Simulation summary

## IrSbXeF12 (No. 9)
r²SCAN+rVV10 results
magnetic moment: 0.00 μB/formula unit

## Rb(AsF3)(BF4) (No. 198)
r2SCAN results
total magnetic moment: 0.00 μB per formula unit

## Bi2CdIrO8 (No. 65)
r2SCAN results
magnetic moment per formula unit: 0.00 μB

## BaSb2Se4 (P21/c)
r2SCAN results
net magnetic moment: 0.00 μB per formula unit

## α-PbO2-type GeO2 (No. 60)
PBEsol results
total magnetic moment per formula unit: 0.00 μ_B

## KYO2 (Fd-3m)
r2SCAN results
total spin moment: 0.00 μB/formula unit

## Co3Cu (No. 164)
SCAN results
remark: another spin order may be lower
magnetic moment: 5.23 μB/formula unit

## DyNiSb (No. 216)
r2SCAN results
remark: other calculations of this phase find no net moment
magnetic moment per formula unit: 4.96 μB